HSE06 predicts that TiSi3C4 [P3m1] (+2.4% uniaxial strain along [0001]) has a calculated band gap of 1.46 eV. r²SCAN gives Fe2Ir [Cmcm] (no spin) a calculated band gap of 0.00 eV. HSE06 predicts that C2H10Cr2N2O7 [C2/c] has a calculated band gap of 4.24 eV. HSE06 predicts that tetragonal ordered Ga0.8Al0.2Sb0.8As0.2 [I-4m2] has a calculated band gap of 0.87 eV. HSE06 gives orthorhombic MgBa4TeO8 [Cmmm] a calculated band gap of 3.93 eV. HSEsol predicts that trigonal PtSn2VSe8 [P3m1] has a calculated band gap of 0.00 eV. HSE06 predicts that a (010) film of Al2BAs3 (about 11 Å thick (on the ordered crystal's own axes), with P for the outermost As) has a calculated band gap of 1.29 eV. HSE06 predicts that orthorhombic IrHgBi2O8 [Cmmm] has a calculated band gap of 0.00 eV. HSE06 gives Rb3Nd2YO6 [C2/m] (remark: 4f levels left out) a calculated band gap of 4.91 eV. OFR2 predicts that Ca2Au3Ga [Pmm2] has a calculated band gap of 0.00 eV. HSE06 predicts that hexagonal Ta3MgS6 [P6322] has a calculated band gap of 0.00 eV. DD-RSH-CAM gives tetragonal VY2AsO8 [I-4m2] a calculated band gap of 6.97 eV.